When BaSr₂O₃ [No. 71] (Immm ordering) is calculated with RS-DDH+SOC, the computed VBM–CBM gap is 4.79 eV. When NbMnSi [No. 189] is calculated with r2SCAN meta-GGA, the compression modulus is 157 GPa. We ran r2SCAN with HSE06 band edges on a Ta self-interstitial in lithiowodginite (LiTa₃O₈) (remark: further charges may be stable) and found that its (+5/+3) transition level above the valence band is 3.85 eV, its (+5/+3) transition level below the conduction band is 1.09 eV, its (+3/+2) triple donor level above the valence band is 4.17 eV, its (+3/+2) triple donor level below the conduction band is 0.78 eV, its (+2/+1) double donor level above the valence band is 4.62 eV and its (+2/+1) double donor level below the conduction band is 0.32 eV. When Ra2(NO3)(OH)3 [P-62m] is calculated with r2SCAN meta-GGA, the cell volume per atom is 14.4 Å3/atom. When the (11-20) surface of ScMo3O7(OH) [P63mc] is calculated with r2SCAN+U, the E_vac − E_VBM is 5.31 eV. When a Mn-for-vanadium substitution in Ta₂NbVN₄ [No. 187] (1-in-4 replacement) is calculated with DFT (PBEsol) (remark: doubtful: the moment doesn't fit the electron count, so bands are partly filled on this k-mesh), the cell spin magnetic moment is 1.875 μB and the maximum local spin moment is 2.458 μB. We ran DFT (PBEsol) on Sc₂InO [No. 166] (at a pressure of 4.5 GPa) and found that its cell volume per atom is 15.8 Å3/atom. We ran PET-OMat-S (machine-learned potential) on Hf₂PbGeO₈ [No. 35] and found that its cell volume per atom is 12.4 Å3/atom. When ScGe [No. 63] (under +4.5% shear between [001] and [100]) is calculated with HISS, the frequency of the lowest Γ-point optical mode (negative values denote imaginary frequencies) is 118.5 cm-1. When SrAc2H4S2 [I4/mmm] (at 300 K) is calculated with r2SCAN meta-GGA, the phonon frequency below which 50% of the heat is carried for a grain size of 100 nm is 71 cm-1 and the phonon frequency below which 90% of the heat is carried for a grain size of 100 nm is 126 cm-1. We ran r2SCAN meta-GGA on CuPuZrS4 [Imma] and found that its worst-axis ρ0λ is 224 ×10⁻¹⁶ Ω m² and its degree of transport spin polarisation is 12 %. We ran r2SCAN+rVV10 on C₁₆H₁₆CoN₂O₄ [No. 2] and found that its E_form is -0.26 eV per atom. We ran r2SCAN+rVV10 on Rb₂TiPoS₂ [No. 63] and found that its distance to the convex hull is 0.0 meV atom⁻¹, its E_coh is 3.94 eV per atom, its density ρ is 4.39 g/cm^3 and its spin-orbit-corrected formation energy per atom is -1.386 eV per atom. When Sc3Co2Al9 [Immm] is calculated with r2SCAN meta-GGA, the maximum on-site magnetic moment is 0.72 μB, the magnetisation μ0M is 0.00 T, the magnitude of the spin polarisation of the Fermi-level density of states is 0.00 % and the energy of the lowest non-ferromagnetic order relative to the ferromagnetic state is -11 meV per magnetic atom. We ran r2SCAN+U on Li₂Cu₂TeO₆ [No. 12] and found that its magnetic transition temperature (MFA) is 56 K, its θCW is -20 K, its bandwidth of spin-wave excitations is 37 meV, its spin-wave velocity vsw (maximum) is 15 km s⁻¹ and its spin-wave velocity along the slowest direction is 0.21 km s⁻¹. When K₂CdSnTeSeS₂ [No. 9] is calculated with r2SCANh, the computed VBM–CBM gap is 1.26 eV. We ran r2SCAN meta-GGA on ordered PtGe₀.₅Si₀.₅ [No. 225] (same cell size and shape as Ru₂GeSi) and found that its density of states within about 0.2 eV of the Fermi energy is 0.277 states/eV per atom and its Fermi-surface average of vF is 10.75 10⁵ m/s. We ran r2SCAN-L on CoTe [P4/nmm] and found that its computed VBM–CBM gap is 0.00 eV. We ran r2SCAN+rVV10 on a La (0001) [P6₃/mmc]/Sr₄P₂O (001) [I4/mmm] junction (remark: this method failed a lab check: work of separation) and found that its ideal work of separation (W_sep) is 0.97 J/m². When Ba₅P₂O₂ [No. 46] is calculated with r2SCAN+rVV10, the phonon cut-off frequency ν_max is 392 cm-1, the frequency of the highest longitudinal optical (LO) mode at the Γ point is 392 cm-1, the average phonon frequency ⟨ω⟩ is 145 cm-1, the ΘD from the first moment of the phonon DOS is 278 K, the maximum phonon gap is 0 cm-1 and the zero-point energy is 27.0 meV atom⁻¹. When K2Mg5Sn3 [I4/mmm] is calculated with r2SCAN meta-GGA, the absorptance averaged over the solar spectrum in the opaque limit is 51 %, the T_lum (film thickness 10 nm) is 15 %, the spectral width of the indefinite-permittivity range is 0.10 eV and the absorptive part ε2 of the interband dielectric function averaged from 800 to 2500 nm is 6.2. When AgMn(IO₃)₄ [No. 2] is calculated with r2SCAN + spin-orbit coupling, the m_orb(Mn) for M ∥ [0.55 1 −0.90] is -0.024 μB. We ran r2SCAN+rVV10 on C₁₈H₁₅Cl₃O₂ [No. 2] and found that its H–O nearest-neighbor distance is 1.03 angstrom, its C–H nearest-neighbor distance is 1.08 angstrom, its C–O nearest-neighbor distance is 1.30 angstrom, its closest C–C contact distance is 1.37 angstrom, its C–Cl nearest-neighbor distance is 1.77 angstrom and its H–Cl nearest-neighbor distance is 1.84 angstrom. When Ce₂CuS₄ [No. 11] is calculated with r2SCAN meta-GGA, the net magnetization is 0.01 μB/atom.